DFT results

1. Nb2WSe2S4 in Cm: r²SCAN+rVV10 EFG tensor eigenvalue V$_{zz}$ for W -17.6 ×10²¹ V/m², asymmetry parameter of the electric field gradient at W 0.01